At the r2SCAN level, MgTi4O8 [F-43m] shows a density of 3.81 g/cm³, an energy above competing phases of 59 meV/atom, a cohesive energy of 6.50 eV/atom and a states at Fermi level of 0.18 per eV per atom.
At the PBEsol level, TlRb2Cs2Br5 [C2, monoclinic] shows a density of 4.142 g/cm³, a mean distance to the nearest neighbour of 3.352 Å, a lattice constant a of 15.43 Å, a lattice constant b of 6.974 Å, a lattice constant c of 10.93 Å and a β of the conventional cell of 134.8 °.
At the r²SCAN+rVV10 level, amorphous Ti/Ta-doped HfO2 (13 cation % Ti and 7 cation % Ta) (remark: a learned potential made the glass) shows a density of 8.754 g/cm³, a Young's modulus of 141.102 GPa, a mean coordination of the cations of 6.303, a mean bond length of 2.073 Å and a formation energy of -3.632 eV/atom.
At the r²SCAN+U level, a random alloy of Co0.25Zn0.75TiO3 [R-3] shows a density of 5.13 g/cm³ and a volume above Vegard's law of 0.0 %.
According to r²SCAN+rVV10, amorphous germanium-selenium (38 at.% Ge and 62 at.% Se) (remark: a learned potential made the glass) has a density of 4.409 g/cm³, a Young's modulus of 21.789 GPa, a mean coordination of 2.713, a mean bond length of 2.398 Å and a formation energy of -0.187 eV/atom.
When SnHg2Se4 (thiogallate (defect chalcopyrite), I-4) is measured, the density is 7.03 g/cm³ (directly measured density). At the r²SCAN+rVV10 level, SnHg2Se4 [P2_12_12_1, orthorhombic] shows a density of 6.95 g/cm³, an energy above competing phases of 44 meV/atom and a cohesive energy of 2.54 eV/atom.
When AlNb2C (P63/mmc) is measured, the density is 6.5 g/cm³. At the r2SCAN level, AlNb2C MAX phase shows a density of 6.41 g/cm³, an energy above competing phases of 1 meV/atom, a cohesive energy of 6.61 eV/atom and a states at Fermi level of 0.39 per eV per atom.
According to r2SCAN, MoSnBaO6 [P2_1/m, monoclinic] has a density of 4.68 g/cm³, an energy above competing phases of 162 meV/atom and a cohesive energy of 5.41 eV/atom.
According to r²SCAN+rVV10, RuTiTeO7 [P2_1/c, monoclinic] has a density of 5.88 g/cm³, an energy above competing phases of 61 meV/atom and a cohesive energy of 5.14 eV/atom.
At the HSE06 level, Sn2ZnMgAs4 [Pc, monoclinic] shows a density of 4.889 g/cm³, a mean distance to the nearest neighbour of 2.536 Å, a lattice constant a of 6.921 Å, a lattice constant b of 7.294 Å, a lattice constant c of 10.91 Å and a β of the conventional cell of 129.4 °.
According to r2SCAN, Pt3Mg5 [C2/m, monoclinic] has a density of 8.36 g/cm³, an energy above competing phases of 42 meV/atom, a cohesive energy of 3.95 eV/atom and a states at Fermi level of 0.31 per eV per atom.
According to r²SCAN+D3(BJ), Ga2BaH6 [R3m, rhombohedral] has a density of 3.263 g/cm³, a mean distance to the nearest neighbour of 1.752 Å, a lattice constant a of 5.233 Å, a lattice constant c of 18.21 Å and a mean distance from the Ba site to its 18 nearest neighbours of 3.189 Å.